Calculated properties

When La4As2O4S5 (P1) is calculated with DFT-r2SCAN, the stiffness coefficient c24 is 2.4 GPa, the stiffness coefficient c25 is -1.8 GPa, the stiffness coefficient c26 is -2.2 GPa, the stiffness coefficient c34 is 8.7 GPa, the stiffness coefficient c35 is -7.6 GPa and the stiffness coefficient c36 is -6.2 GPa.
When Fm-3m Pd(111) on Pm-3m VIr3(111) is calculated with r2SCAN+rVV10, the separation work is 4.74 J/m2, the minimum interfacial distance is 2.69 angstrom and the Φ(Pd) − Φ(VIr3) is -0.0951 eV.
We ran r2SCAN shifted to the HSE06 gap on Y2Te4O11 (C2/c, no. 15) and found that its n(589 nm) at 46° from c is 2.00, its RI at 589 nm (along b) is 2.14 and its refractive index n at 30° from [100] (λ = 589 nm) is 2.26.
When ZrNi4B (P6/mmm, no. 191) is calculated with DFT-r2SCAN, the imaginary part of the dielectric constant due to interband transitions at 3 eV is 11 and the imaginary part of the dielectric constant due to interband transitions at 5 eV is 7.1.
We ran DFT-r2SCAN on Ba3InTe2O9 (P-3m1, no. 164) and found that its shear modulus of elasticity is 69.8 GPa, its Young's modulus (Y) is 179 GPa, its Poisson's ratio is 0.28, its ρ is 6.72 g/cm3, its bulk modulus is 135 GPa and its universal anisotropic index is 0.01.
We ran PET-OMat-S (machine-learned potential) on CaNi2Ga (R-3m, no. 166) and found that its min. optical phonon freq. at Γ (imag. as negative) is 102.5 cm^-1.
When δ-NbN (100)/vacancy-ordered double perovskite Cs2ZrCl6 (100) is calculated with r2SCAN+rVV10 (remark: this method failed a lab check: work of separation), the separation work is 0.312 J/m2.
When La5Ru2Bi (I4/mcm, no. 140) is calculated with DFT-r2SCAN, the unscreened Drude plasma frequency ħω_p is 2.12 eV, the smallest principal value of unscreened ħω_p is 1.84 eV, the first (lowest) plasmon energy is 11.25 eV, the solar absorptivity of the opaque material is 47 %, the VLT (10 nm film) is 25 % and the hyperbolic bandwidth is 0.00 eV.
When SrSi6N8 (Imm2, no. 44) is calculated with DFT-r2SCAN, the electron DOS effective mass is 2.1 m0, the effective density of states in the conduction band at 300 K is 7.6e+19 per cm³, the energy offset of the second conduction band from the first is 1.21 eV, the hole effective mass is 1.7 m0, the mdh* is 3.7 m0 and the valence band effective density of states Nv at 300 K is 1.8e+20 per cm³.
When NdErSe3 (Cmcm, no. 63) is calculated with r2SCAN+rVV10, the hole mass parallel to the c-axis is 0.31 m0, the hole eff. mass (b direction) is 1.1 m0 and the hole mass along the a-axis is 1.2 m0.
When V_Se^0 in MgCd2Se2S (Cmc2_1, no. 36) (in the selenium-rich limit) is calculated with r2SCAN+rVV10, the energy of formation with atoms fixed at their unrelaxed positions is 4.11 eV and the total magnetic moment change ΔM is 0.0 μ_B.
When Li2IrPdN (P4/mmm, no. 123) is calculated with DFT-r2SCAN, the shortest Ir–N distance is 1.87 angstrom, the shortest Li–N distance is 2.00 angstrom and the shortest Li–Pd distance is 2.74 angstrom.
When Ge_i in antifluorite Ca2Ge (at the chemical potential limit most favorable to the defect) is calculated with r2SCAN with HSE06 band edges (remark: further charges may be stable), the defect formation energy with EF halfway between the VBM and CBM is 1.14 eV.
When CsRbBeBr4 (P2_1/m, no. 11) is calculated with r2SCAN+rVV10, the electron band mass is 0.35 m0.
When Ba2InSbO6 (Fm-3m, no. 225) is calculated with derived from AMSET without the carriers' screening of phonons (r2SCAN's bands fitted to HSE06's, with spin-orbit coupling), and from the phonons' Boltzmann equation (r2SCAN), the maximum p-type thermoelectric figure of merit at 600 K (κL scaled from 300 K) is 0.111.
When KSr3PtO6 (R-3c, no. 167) is calculated with DFT-r2SCAN, the DOS(EF) is 0.37 per eV per atom.